* CoMn2SiO4 in Cm, T/K = 600: r²SCAN+U median mean free path Λ of thermal energy carriers 7.2 nm, median group velocity vg of the heat carriers 2.8 km s⁻¹, κ-weighted median phonon relaxation time 2.3 ps
* PbZrO4 in I41md, T/K = 300: r²SCAN median mean free path Λ of thermal energy carriers 34 nm, median group velocity vg of the heat carriers 2.7 km s⁻¹, κ-weighted median phonon relaxation time 11 ps
* CsPd2F5 in Imma, T/K = 300: r²SCAN median mean free path Λ of thermal energy carriers 5.9 nm, median group velocity vg of the heat carriers 1.6 km s⁻¹, κ-weighted median phonon relaxation time 3.5 ps
* LiLa4AuO8 in Cmmm, T/K = 300: r²SCAN median mean free path Λ of thermal energy carriers 20 nm, median group velocity vg of the heat carriers 2.9 km s⁻¹, κ-weighted median phonon relaxation time 7.2 ps
* BaNdGaO4 in P212121, T/K = 300: r²SCAN median mean free path Λ of thermal energy carriers 36 nm, median group velocity vg of the heat carriers 2.5 km s⁻¹, κ-weighted median phonon relaxation time 11 ps
* hexagonal-diamond germanium in P63/mmc, T/K = 600: r²SCAN median mean free path Λ of thermal energy carriers 91 nm, median group velocity vg of the heat carriers 2.8 km s⁻¹, κ-weighted median phonon relaxation time 32 ps
* YAlSe3 in Cmc21, at 600 K: r²SCAN+rVV10 median mean free path Λ of thermal energy carriers 24 nm, median group velocity vg of the heat carriers 2.0 km s⁻¹, κ-weighted median phonon relaxation time 11 ps
* SrSc2Si3O10 in P21/m, T/K = 300: r²SCAN median mean free path Λ of thermal energy carriers 36 nm, median group velocity vg of the heat carriers 3.4 km s⁻¹, κ-weighted median phonon relaxation time 11 ps
* half-Heusler LuNiBi in F-43m, at 300 K: r²SCAN median mean free path Λ of thermal energy carriers 50 nm, median group velocity vg of the heat carriers 2.1 km s⁻¹, κ-weighted median phonon relaxation time 18 ps
* NaDyNiWO6 in P21, T/K = 300: r²SCAN+U median mean free path Λ of thermal energy carriers 55 nm, median group velocity vg of the heat carriers 2.8 km s⁻¹, κ-weighted median phonon relaxation time 17 ps
* breyite (monocalcium silicate), T/K = 300: r²SCAN median mean free path Λ of thermal energy carriers 19 nm, median group velocity vg of the heat carriers 3.3 km s⁻¹, κ-weighted median phonon relaxation time 4.8 ps
* NdTeCl in P4/nmm, at 300 K: r²SCAN+rVV10 median mean free path Λ of thermal energy carriers 12 nm, median group velocity vg of the heat carriers 2.2 km s⁻¹, κ-weighted median phonon relaxation time 7.0 ps